When orthorhombic Al₂GaN₃ (Cmc2₁, No. 36) is calculated with G0W0 from r2SCAN, with spin-orbit coupling where it matters, at 300 K, the valence-band density of states mass from G₀W₀ is 1.64 m0.